DFT results

PBEsol+D3(BJ) gives cubic BaF2 in Fm-3m (at 2.5 GPa) an electron effective mass m* of 0.48 mₑ.
r2SCAN+U gives HeCoF₃ in I4₁/amd a ΔEf of -1.67 eV per atom.
HSE06, on the structure from r2SCAN predicts that β-sodium metagallate has an ion-clamped dielectric constant from the HSE06 hybrid functional of 2.76.
When Cu2CdGeS4 (orthorhombic, Pmn21) is measured, the density is 4.6 g/cm³ (calculated from X-ray cell). DFT (r2SCAN) gives Cu₂CdGeS₄ (copper cadmium germanium sulfide) in Cmc2₁ a density ρ of 4.61 g/cc, a signed distance to the hull of all other phases (positive above) of 18 meV atom⁻¹ and a cohesive energy Ec of 3.57 eV per atom.
spin-polarised G0W0@r2SCAN (with PBEsol+U's spin-orbit coupling added) gives ScCrV₂O₆ in R3 (start: r²SCAN) a r2SCAN+G0W0 band gap with SOC of 1.10 eV, a CBM spin splitting (G0W0+SOC, r²SCAN starting point) of 0.00 eV and a r2SCAN+G0W0+SOC separation between the conduction band edge and the lowest unoccupied d state of 0.00 eV.
DFT (r2SCAN) predicts that SmMgZn₂ in Fm3̄m has a density ρ of 6.27 g/cc, a signed distance to the hull of all other phases (positive above) of -38 meV atom⁻¹ and a DOS at EF of 0.35 per eV per atom.
r2SCAN+U gives CrVTcO6 in P42nm a bulk modulus B of 246 GPa.
DFT (r2SCAN) predicts that Nb₂AlC MAX phase has a total magnetic moment per atom of 0.00 Bohr magnetons per atom.
DFT (PBEsol) gives ordered Sc₀.₅In₀.₂₅Al₀.₂₅N in R3̄m an atomic volume of 10.8 Å³ per atom.
MS2 gives ordered Cd₀.₅Zn₀.₅S in P4̄m2 an electron effective mass m* of 0.17 mₑ.
DFT (r2SCAN) gives Gd₃CuO₆ in P1̄ a first-stage gravimetric O₂ release capacity of 1.3 %.
DFT (LDA) predicts that V₃Rh in Pm3̄n has a mean density of states in a window of roughly ±0.2 eV centred on EF of 0.827 states/eV per atom.
DFT (r2SCAN) predicts that LaCu2 in P6/mmm (+0.8% uniaxial strain along [0001]) has a mean density of states in a window of roughly ±0.2 eV centred on EF of 0.585 states/eV per atom, a Fermi-surface average of vF of 5.683 10⁵ m/s, an isotropically averaged Drude plasma energy of 5.227 eV, an ab-plane unscreened plasma frequency of 5.609 eV, an intraband plasma frequency ωp (E ∥ c) of 4.362 eV and a direction-averaged ρλ of 11.42 10⁻¹⁶ Ω m².
PET-OMAD-S (machine-learned potential) gives HfZr₂NbN₄ in P6̄m2 a ΔEf of -1.78 eV per atom.
r2SCAN+rVV10 predicts that KFe₂Se₂ in C2/m has a ΔEf of -0.67 eV per atom.
optB86b-vdW predicts that LuAuO in P4/nmm has a density ρ of 12.85 g/cc, a signed distance to the hull of all other phases (positive above) of 81 meV atom⁻¹ and a DOS at EF of 0.08 per eV per atom.
DFT (r2SCAN) gives RbK₃Nb₃SbO₁₂ in R3m a density ρ of 5.11 g/cc, a signed distance to the hull of all other phases (positive above) of 19 meV atom⁻¹ and a cohesive energy Ec of 5.46 eV per atom.
DFT (r2SCAN) gives the rock-salt scandium monosulphide(110) surface in Fm3̄m (slab thickness = 9.1 Å) a surface formation energy of 1.14 J m-2.
HSE (25% exact exchange in Si, 33% in Ge) defect energies with mass action gives Ge:Ga,Sb grown at 900 °C with [Ga] = 10^20.5 cm⁻³ and [Sb] = 10^20.15 cm⁻³ a decimal logarithm of the solubility in atoms per cubic centimetre of 20.82.
rSCAN predicts that Ga₂AlAs₃ in P3m1 has a calculated energy band gap of 1.22 eV.
VASP (PBEsol) gives WS₂ grown at 900 °C with anion share 0.7, incorporating 5% MoS₂ and 10^20.25 niobium atoms per cm³ a log10 p (cm^-3) of 20.25 and a solute supersaturation Δμ of -0.317 eV.
MACE-MPA-0 (machine-learned potential) predicts that ordered HfTa₀.₅Nb₀.₅C₂ in P4/mmm has a lowest Γ-point phonon frequency excluding acoustic modes (imaginary reported as negative) of 111.8 cm-1.
DFT (r2SCAN) predicts that NbAl₂ in I4₁/amd has a density ρ of 5.05 g/cc, a signed distance to the hull of all other phases (positive above) of 49 meV atom⁻¹, a cohesive energy Ec of 4.94 eV per atom and a DOS at EF of 0.22 per eV per atom.
r2SCAN+rVV10 gives RbYTeS in P3̄m1 a density ρ of 4.40 g/cc, a signed distance to the hull of all other phases (positive above) of 44 meV atom⁻¹ and a cohesive energy Ec of 4.57 eV per atom.
DFT (r2SCAN) gives Ni₂ZrSi₂ in I4/mmm a mean density of states in a window of roughly ±0.2 eV centred on EF of 0.536 states/eV per atom.
DFT (PBE) gives D022 TiAl3 in I4/mmm (at 6 GPa) a mean density of states in a window of roughly ±0.2 eV centred on EF of 0.416 states/eV per atom and a Fermi-surface average of vF of 4.756 10⁵ m/s.
DFT (PBEsol) gives BaPd2Al2 in P4/nmm (wavelength: 633, thickness: 10) a lowest principal plasma energy of 3.30 eV, a spectral reflectance at 633 nm of 68 %, a quasi-static Q_LSPR (−ε1/ε2) at 633 nm of 0.83, a L* of 85, an a* value of -6 and a CIELAB b* of 18.
DFT (r2SCAN) predicts that Rh₃PdSi₄ in R3 (nonmagnetic calculation) has a density ρ of 8.38 g/cc, a cohesive energy Ec of 5.57 eV per atom and a DOS at EF of 0.32 per eV per atom.
PET-OMAD-S (machine-learned potential) predicts that antiperovskite Ti₃InC has a bulk modulus B of 147 GPa.
PET-OMAD-S (machine-learned potential) predicts that the L12 Au₃Li(111) surface (slab thickness = 4.6 Å) has a surface formation energy of 0.87 J m-2.
HSE06+D3 gives Li₂PdCl₆ in R3̄ a total magnetic moment per atom of 0.00 Bohr magnetons per atom.
DFT (PBEsol) predicts that zinc-blende beryllium selenide in F4̄3m (-1.5% (001) biaxial strain) has an atomic volume of 16.5 Å³ per atom.